First-principles data

Task: estimate the HSE result for InVF3 (C2/m, #12).
Answer: maximum absolute local magnetic moment on V (atomic-sphere integration) 2.19 Bohr magnetons

Q: What does r2SCAN+rVV10 with HSE06 band edges give for the PtTeSe/Sb2Te2Se vdW heterojunction?
A: The band offset CBM(PtTeSe) − CBM(Sb2Te2Se) is 0.0680 eV.

Q: What does HSE give for Li3Y3ZrO8 (C222, #21)?
A: The calculated E_gap is 5.91 eV.

Task: estimate the r2SCAN+rVV10 result for C18H20Cu2I2N2O4S2 (P-1, #2).
Answer: conduction-band effective mass along a 2.5 m_0

Task: estimate the DD-RSH-CAM result for Si incorporated on the In sublattice in ZnInGaO4 (indium gallium zinc oxide) (R3m, #160) (remark: further charges may be stable).
Answer: (0/+1) level relative to the valence band maximum 4.44 eV and (0/+1) level's depth below the conduction band minimum 0.03 eV

Task: estimate the r2SCAN+rVV10 result for P63/mmc NiSb(10-10) on P63mc BeO(10-10).
Answer: minimum interfacial distance 2.79 Å and interface dipole (ID) 0.08 eV

Task: estimate the r²SCAN result for ThV2Si2C (P4/mmm, #123).
Answer: unsigned quadrupole coupling constant (QCC) of V 9.36 MHz, highest V NQR frequency 1.83 MHz, Si-site Vzz 2.20 ×10²¹ V/m², electric field gradient asymmetry η at the silicon nucleus 0.00, C-site Vzz 1.95 ×10²¹ V/m² and electric field gradient asymmetry η at the carbon nucleus 0.00

Task: estimate the r²SCAN result for C49 titanium disilicide (Cmcm, #63) (at 600 K) (remark: metallic, and in good metals electrons carry most of the heat; by r2SCAN, their part is 43 W/(m K) at 300 K; the lattice part leaves out scattering by electrons, so may be too high).
Answer: phonon thermal conductivity along the a axis 21 W m⁻¹ K⁻¹, κ_lat (b axis) 8.8 W m⁻¹ K⁻¹ and lattice thermal conductivity along [001] 24 W m⁻¹ K⁻¹

Task: estimate the r2SCAN+rVV10 result for CeMo2O8 (cerium(IV) molybdate) (P-3m1, #164).
Answer: conduction-band density-of-states effective mass 46 m_0, Nc at 300 K 7.8e+21 cm^-3, energy distance from the lowest conduction band to the next 0.06 eV, mh 3.6 m_0, DOS effective mass m*_DOS (holes) 11 m_0 and Nv at 300 K 9.4e+20 cm^-3

Q: What does r²SCAN give for Ca4Po3Te (Pm-3m, #221)?
A: The average volume per atom is 34.3 Å3/atom.

Task: estimate the r2SCAN+rVV10 with HSE06 band edges result for Sm on Ga's site in Ga2Te3 (Cc) (site 4a at 0 0.09 0, in the growth that favours it most).
Answer: E_form at the VBM (q = 0) 1.63 eV, E_form at the VBM (q = -1) 3.19 eV and E_form at the VBM (q = -2) 4.05 eV

Q: What does r²SCAN give for Ti3CrRh2 (Cmmm, #65)?
A: The wavelength of the reflectance dip is 410 nm and the reflectivity at the bottom of the spectral dip is 49 %.

Q: What does r2SCAN + SOC give for n-type conduction in Ag2In2SiSe6 (Cc, #9)?
A: The Seebeck coefficient S at T = 600 K and doping concentration 1e+18 cm⁻³ is -357 μV K⁻¹, the Seebeck coefficient S at T = 600 K and doping concentration 1e+19 cm⁻³ is -175 μV K⁻¹ and the Seebeck coefficient S at T = 600 K and doping concentration 1e+20 cm⁻³ is -57 μV K⁻¹.

Task: estimate the r²SCAN result for a (111)-oriented D03 FeCo3 surface (terminated by a half-occupied layer of Fe over Co).
Answer: local magnetic moment of the topmost Fe atoms 3.15 Bohr magnetons and local magnetic moment of the topmost Co atoms 2.04 Bohr magnetons

Q: What does r2SCAN + SOC give for holes in KAsF6 (potassium hexafluoroarsenate) (R-3, #148) (remark: The holes are so heavy that they may hop rather than move in bands, which the calculation assumes)?
A: The maximum PF/τ at 300 K is 7.9 ×10¹⁰ W/(m K² s), the maximum PF/τ at 600 K is 9.5 ×10¹⁰ W/(m K² s) and the maximum PF/τ at 900 K is 9.3 ×10¹⁰ W/(m K² s).

Q: What does r²SCAN give for YBi3O6 (R-3)?
A: The nearest-neighbour Bi–O distance is 2.12 Å and the nearest-neighbour Y–O distance is 2.26 Å.